## SrAg<sub>2</sub>SiSe<sub>4</sub> (I-42m, no. 121)
hybrid DFT (HSE06) results
net magnetic moment: 0.00 μB per formula unit

## Sn<sub>7</sub>Sc<sub>3</sub> (Cmmm, no. 65)
DFT (r2SCAN) results
total spin moment per formula unit: 0.00 μB

## Ga<sub>6</sub>Cu<sub>6</sub>Mg (Immm, no. 71)
DFT (r2SCAN) results
total magnetic moment per formula unit: 0.00 μB

## NiCl2 (Fm-3m)
DFT (r2SCAN) results
remark: another spin order may be lower
net magnetic moment: 2.00 μB per formula unit

## Zr3Mn8Si (P3m1)
DFT (PBEsol) results
net moment per formula unit: 0.45 μB

## AlScCa<sub>3</sub>Sb<sub>4</sub> (R3c, no. 161)
r²SCAN+rVV10 results
total magnetic moment per formula unit: 0.00 μB

## CsRbSH<sub>2</sub>Se (Pm, no. 6)
r²SCAN+rVV10 results
total magnetic moment per formula unit: 0.00 μB

## Hg2UCl5 (I4/mmm)
r²SCAN+rVV10 results
magnetic moment: 1.6 μB per formula unit

## TiUCsTe<sub>5</sub> (Pmma, no. 51)
AM05 results
remark: other calculations of this phase find no net moment
magnetic moment per formula unit: 1.75 μB

## ScRbCl<sub>4</sub> (Cmcm, no. 63)
r²SCAN+rVV10 results
magnetic moment: 0.00 μB/formula unit

## CdMnCaP<sub>2</sub> (P3m1, no. 156)
DFT (r2SCAN) results
total spin moment per formula unit: 0.00 μB

## Cs2KMoBr6 (Fm-3m)
hybrid DFT (HSE06) results
remark: other calculations of this phase find no net moment
total spin moment per formula unit: 3.0 μB

## Nb<sub>2</sub>SrO<sub>5</sub> (P2<sub>1</sub>, no. 4)
r²SCAN+rVV10 results
total magnetic moment: 0.00 μB per formula unit

## HgNi<sub>8</sub>Co<sub>3</sub>P<sub>8</sub>O<sub>32</sub> (P1, no. 1)
r²SCAN+U results
remark: the magnetic order is undecided
net magnetic moment: 3.00 μB per formula unit

## RuSc<sub>2</sub>BaSb (I4/mmm, no. 139)
r²SCAN+rVV10 results
magnetic moment: 0.00 μB per formula unit

## PuSrBr<sub>6</sub> (R-3, no. 148)
r²SCAN+U results
magnetic moment: 4.0 μB/formula unit

## Mn<sub>3</sub>HgSe<sub>3</sub>Te (P3m1, no. 156)
optB88-vdW+SOC results
remark: not the ground state
total magnetization: 14.95 μB per formula unit

## Pt<sub>2</sub>Co<sub>2</sub>LaSi (Cmmm, no. 65)
PBEsol+SOC results
remark: another spin order may be lower
net magnetic moment: 1.68 μB/formula unit

## PbEuCl4 (P4/mmm)
r²SCAN+rVV10 results
remark: the magnetic order is undecided
magnetic moment per formula unit: 7.00 μB

## InAlP2 (Pna21)
HSEsol results
net magnetic moment: 0.00 μB per formula unit

## B20 RuGe (P213)
DFT (r2SCAN) results
net magnetisation per formula unit: 0.00 μB

## AlFeSc (Amm2, no. 38)
DFT (PBE) results
total spin moment per formula unit: 1.42 μB

## MnSi12C2 (Imma)
DFT (PBE) results
magnetic moment: 0.00 μB per formula unit

## CrMgP<sub>2</sub>O<sub>7</sub> (P-1, no. 2)
r²SCAN+U results
magnetic moment per formula unit: 0.00 μB